Ca2Bi2Se5 [P-3m1] by HSE06+D3 => magnetic moment per formula unit 0.00 μB
silver subfluoride (Ag2F) [P-3m1] by r2SCAN+rVV10 => magnetic moment per formula unit 0.00 μB
Sr2In3N2 [Pmmn] by DFT (r2SCAN) => magnetic moment per formula unit 0.00 μB
CeRhAs [Pnma] by BLYP => magnetic moment per formula unit 0.00 μB
1T-Nb2CS2 by optB86b-vdW => magnetic moment per formula unit 0.00 μB
GeAs2O5 [Pnma, No. 62] by r2SCAN+rVV10 => magnetic moment per formula unit 0.00 μB
Bi3PtO7 [C222_1, No. 20] by r2SCAN+rVV10 => magnetic moment per formula unit 0.00 μB
Ga3V8Mo4S24 [P1, No. 1] by DFT (r2SCAN) => magnetic moment per formula unit 7.00 μB
Be2GeSiN4 [Pc] by hybrid DFT (HSE06) => magnetic moment per formula unit 0.00 μB
CdNiCl4 [I-4] by DFT (PBEsol) (remark: another spin order may be lower) => magnetic moment per formula unit 2.00 μB
Nb2VSnH [Ama2, No. 40] by DFT (r2SCAN) => magnetic moment per formula unit 0.00 μB
Sc6Co2Si [P-62m, No. 189] by DFT (r2SCAN) (remark: the magnetic order is undecided) => magnetic moment per formula unit 0.00 μB
Y3IrO [Cmcm] by r2SCAN+rVV10 => magnetic moment per formula unit 0.00 μB
In32IrS31 [Cm, No. 8] by DFT (r2SCAN) => magnetic moment per formula unit 0.00 μB
Ba3SrCr4O12 [Pmmm, No. 47] by PBE+U (remark: another spin order may be lower) => magnetic moment per formula unit 8.0 μB
ZrTaFe2 [P4/mmm] by DFT (PBEsol) (remark: other calculations of this phase find no net moment) => magnetic moment per formula unit 0.99 μB